* tetragonal CuBO<sub>2</sub> (#122), boron-site beryllium, at the allowed chemical potentials that minimize its formation energy: r²SCAN with HSE06 band edges (remark: further charges may be stable; Its formation energy is below zero at every Fermi level, so either the crystal takes up this defect in bulk, or a competing phase that would limit it isn't listed) formation energy (charge 0, Fermi level at VBM) -0.72 eV, formation energy (charge -1, Fermi level at VBM) 0.26 eV
* LaAuGa (Imm2), (011) surface, ending in Au over La and, on the other side, ending in LaGa over Au: DFT (r2SCAN) average surface energy of the two slab faces 0.90 J/m^2, azimuthally averaged mean surface stress (tensile > 0) 1.0 N/m
* orthorhombic Cs<sub>2</sub>CdSeS (#46): SCAN+rVV10 effective mass of electrons 0.28 m_0
* monoclinic SrTaO<sub>2</sub>N (#9): DFT (r2SCAN) elastic stiffness constant C<sub>46</sub> 41.4 GPa
* triclinic CsIn<sub>2</sub>PuBr<sub>6</sub> (#1): r²SCAN+U distance to the convex hull 44 meV atom⁻¹, density 4.33 g/cm^3
* tetragonal C<sub>4</sub>H<sub>12</sub>F<sub>2</sub>CuN<sub>20</sub> (#104): PBEsol+DMFT maximum PM-phase persistent d-shell moment 0.771 μB, instantaneous d-shell moment (maximum over sites) 0.897 μB
* orthorhombic BaTi<sub>2</sub>O<sub>4</sub> (#62): r²SCAN+U ΔE<sub>f</sub> -3.09 eV atom⁻¹
* monoclinic Li<sub>4</sub>MgSeO<sub>6</sub> (#5): DFT (r2SCAN) distance to the convex hull 0.0 meV atom⁻¹, cohesive energy 4.24 eV atom⁻¹, density 3.65 g/cm^3